C16H8N6 in P2_1/c, No. 14 | r2SCAN+rVV10 | volume of the unit cell (60 atoms) 637.2 Å³ | volume per atom 10.62 Å³
B2 ScIr in Pm-3m | DFT-PBE | volume of the conventional unit cell (Z = 1) 33.66 Å³
TiMoPt2 in Pmma, No. 51 | DFT-r2SCAN | volume of the conventional unit cell 244.0 Å³ | number of formula units Z 4
LaV(PO4)2 in C2/m, No. 12 | r2SCAN+U | unit cell volume 307.9 Å³ | number of formula units Z 2
HgSbAs in P3m1, No. 156 | rev-vdW-DF2 | volume of the unit cell (Z = 1) 79.72 Å³ | volume per atom 26.57 Å³
TiFeOsSi in P4/nmm, No. 129 | DFT-r2SCAN | unit cell volume (8 atoms) 99.68 Å³
In3P2As in C222, No. 21 | r2SCANh | unit cell volume (24 atoms) 634.3 Å³ | volume per atom 26.43 Å³
Cu(OH)Br in P4_12_12, No. 92 | r2SCAN+rVV10 | unit cell volume (Z = 8) 472.3 Å³
HfZr3Ir4Sn4 in Pm, No. 6 | DFT-r2SCAN | cell volume 234.9 Å³ | number of formula units Z 1
HfMoFe2Sb2 in R3m, No. 160 | DFT-PBEsol | unit-cell volume (hexagonal axes, Z = 3) 309.5 Å³
trigonal tellurium | revPBE+D3(BJ) | unit cell volume 92.11 Å³ | number of atoms in the cell 3
Cs2RhF6 in P-3m1, No. 164 | DFT-r2SCAN | unit cell volume 165.4 Å³ | number of atoms in the cell 9
CsRbLa2Th2Ti2O12 in P4mm, No. 99 | DFT-r2SCAN | cell volume V 313.2 Å³ | number of formula units Z 1
ZrSeF2 in I4/mmm | r2SCAN+rVV10 | volume of the unit cell 269.9 Å³ | number of atoms in the cell 16
ordered W0.5Mo0.5GeSi in C2/m, No. 12 | PET-OMAD-S (machine-learned potential) | unit cell volume (12 atoms) 169.0 Å³
Mo3ReS4Se4 in P3m1, No. 156 | PBE+D3(BJ) | conventional cell volume (Z = 1) 221.7 Å³
BNH5Br in Cmc2_1, No. 36 | PET-OMAD-S+D3(BJ) (machine-learned potential) | volume of the conventional unit cell 321.5 Å³ | number of formula units Z 4
Zr2RuPd2Bi2 in I4/mmm | DFT-r2SCAN | volume of the unit cell 302.8 Å³ | number of atoms in the cell 14 | volume per atom 21.63 Å³
LaY2ScP4 in Imma, No. 74 | PET-OMAD-S (machine-learned potential) | volume of the unit cell 717.3 Å³ | number of atoms in the cell 32
BePbGe2P4 in I-4, No. 82 | MS0 | unit-cell volume (Z = 2) 343.3 Å³
inverse Heusler Mn2CoSi in F-43m, No. 216 | DFT-r2SCAN | conventional cell volume 179.2 Å³ | number of formula units Z 4 | volume per atom 11.20 Å³
Ta3VO10 in Cm, No. 8 | PET-MAD-S 1.6 (machine-learned potential) | unit cell volume 473.8 Å³ | number of atoms in the cell 28
BaInAs in Pnma, No. 62 | r2SCAN+SOC | cell volume 386.7 Å³ | number of formula units Z 4
Cs2CuNbS4 in Fddd, No. 70 | r2SCAN+rVV10 | volume of the conventional unit cell (Z = 8) 1924 Å³
Li2HfTiAl4 in P4/mmm | DFT-r2SCAN | unit-cell volume (8 atoms) 128.0 Å³
Cs2Mg(OCN)4 in I-42m, No. 121 | DFT-r2SCAN | cell volume V 1065 Å³ | number of formula units Z 2
PbCaZrNbO6 in F-43m, No. 216 | SevenNet-0 (machine-learned potential) | conventional cell volume (Z = 4) 565.6 Å³
Ir7Hg in Fm-3m | DFT-r2SCAN | conventional cell volume 478.2 Å³ | number of formula units Z 4
barium gallate (BaGa2O4) in I4_1/a, No. 88 | DFT-r2SCAN | unit cell volume 391.9 Å³ | number of atoms in the cell 28
La2CoN in Immm, No. 71 | r2SCAN+rVV10 | unit-cell volume (8 atoms) 191.2 Å³
V3PtS7Te in R3m, No. 160 | SevenNet-0 (machine-learned potential) | cell volume (hexagonal axes, Z = 3) 699.7 Å³
Nb2Ge3 in I4/mmm, No. 139 | optPBE-vdW | volume of the conventional unit cell (10 atoms) 169.0 Å³